Hf6C2ON3 in C2/m by r²SCAN => unscreened Drude plasma frequency ħω_p 5.13 eV, unscreened plasma energy (minimum over polarisation directions) 4.25 eV, position of the lowest plasmon resonance 19.02 eV, −ε1/ε2 at 633 nm 1.7, αs (opaque sample) 28 %, luminous transmittance of a 10 nm thick film 48 %
tetragonal Sc₅AgGa₂ in No. 140 by r²SCAN => unscreened Drude plasma frequency ħω_p 1.64 eV, unscreened plasma energy (minimum over polarisation directions) 1.46 eV, position of the lowest plasmon resonance 13.43 eV, −ε1/ε2 at 633 nm 0.55, αs (opaque sample) 43 %, luminous transmittance of a 10 nm thick film 45 %